Calculated properties

r2SCAN meta-GGA run on MgHf12Al3 (space group No. 123), neutral Hf interstitial (Hf_i), 32 atoms/cell finished: DOS within ~0.4 eV of EF = 0.834 states/eV per atom
r2SCAN+rVV10 run on BN(110) [F-43m]/Sr2PdO3(001) [Immm] junction finished: work of separation = 1.16 J m-2, shortest nearest-neighbour distance across the interface = 1.50 Å, interfacial dipole = 4.15 eV
r2SCAN meta-GGA run on Pt8ZnAl2 (space group No. 12) finished: density of states at the Fermi level = 0.62 per eV per atom
r2SCAN meta-GGA run on Na3NdPm2S6 (space group No. 12) finished: Pm–S nearest-neighbor distance = 2.83 Å, Nd–S nearest-neighbor distance = 2.85 Å, Na–S nearest-neighbor distance = 2.94 Å
r2SCAN+rVV10 with HSE06 band edges run on Cmm2 V2MoO8(010) on Fd-3m Si(110) finished: ΔEv (V2MoO8 relative to Si) = -0.939 eV, ΔEc (V2MoO8 relative to Si) = -0.107 eV
MACE-MPA-0 (machine-learned potential) run on InGaAl2N4 (space group No. 121), Sn substituting for Al (Sn_Al), 1/8 substitution finished: substitution energy = 3.15 eV
r2SCAN+U and HSE06 run on CrP2O8 (space group No. 15) finished: highest LO frequency of the IR-active modes = 1269 cm^-1
r2SCAN meta-GGA run on C54 TiSi2 finished: a-axis resistivity at 300 K = 10 uOhm cm, b-axis resistivity at 300 K = 12 uOhm cm, ρ (I ∥ c) at 300 K = 12 uOhm cm; vs observed: resistivity 15 μΩ cm (C54), resistivity 15 μΩ cm (C54, approximate)